First-principles data

Crystal	Symmetry	Method	Remark	Result
Sr5Nb3O13	P6_3/m	HSE06, on the structure from r2SCAN	-	ion-clamped dielectric constant 3.03
LaAuTe2	Pbcm	r2SCAN+rVV10	-	second-order elastic constant C44 33.6 GPa; second-order elastic constant C55 12.8 GPa; second-order elastic constant C66 22.3 GPa
C22H24S2	P-1	optB88-vdW	-	computed Eg (direct) 2.772 eV
In3Al2GaN6	C2/m	HISS	doubtful	effective mass of electrons 0.31 m_e